First-principles data

Within r²SCAN, AuV3C (Pm-3m, No. 221) is found to have a unit cell volume (Z = 1) of 64.65 Å³ and a volume per atom of 12.93 Å³.
BeZnS2 (R3m, No. 160) was studied in HSE06+D3, where its unit cell volume (hexagonal axes) equals 197.5 Å³, its number of formula units Z equals 3 and its volume per atom equals 16.46 Å³.